Simulation summary

According to DFT-HSE06, Ba2PdTeO6 [Fm-3m] has a unit cell volume (40 atoms) of 565.6 Å³ and a volume per atom of 14.14 Å³.

According to r²SCAN+U, Ac$_{3}$Ni$_{2}$MnO$_{9}$ [P$\bar{3}$m1, #164] has a unit cell volume of 180.9 Å³, a number of formula units Z of 1 and a volume per atom of 12.06 Å³.

According to HSE06+D3(BJ), SiCl$_{3}$Br [Pmn2$_{1}$, #31] has a unit cell volume (Z = 2) of 296.8 Å³ and a volume per atom of 29.68 Å³.

At the DFT-r2SCAN level, Cu2Al2S2TeSe [Pm] shows a unit cell volume (16 atoms) of 340.4 Å³.

At the DFT-PBE level, Sr$_{2}$PbNbO$_{6}$ [P4/mmm, #123] shows a unit cell volume (10 atoms) of 151.8 Å³.

At the DFT-PBEsol level, ZnP$_{2}$O$_{6}$ [C2/c, #15] shows a unit cell volume of 411.2 Å³ and a number of atoms in the cell of 36.

According to DFT-r2SCAN, Y$_{3}$Co$_{3}$Ge [Cmcm, #63] has a unit cell volume (28 atoms) of 515.9 Å³.

According to SCAN, LiI [P6$_{3}$mc, #186] has a unit cell volume (Z = 2) of 129.5 Å³ and a volume per atom of 32.38 Å³.

At the WC level, nickeline (NiAs) [P63/mmc] shows a unit cell volume of 56.13 Å³ and a number of atoms in the cell of 4.

At the vdW-DF-cx level, B2 ScAg [Pm-3m] shows a unit cell volume (Z = 1) of 38.82 Å³.

At the DFT-r2SCAN level, Lu2Fe3Si4 [Cmcm] shows a unit cell volume (36 atoms) of 555.5 Å³.

At the DFT-r2SCAN level, YScMgZn [P4mm, #99] shows a unit cell volume of 91.84 Å³ and a number of atoms in the cell of 4.